Q: What does PET-OMat-S (machine-learned potential) give for HfAg₂Rb₂S₄ in C222, orthorhombic?
A: The cell volume V is 514.0 Å³ and the number of formula units Z is 2.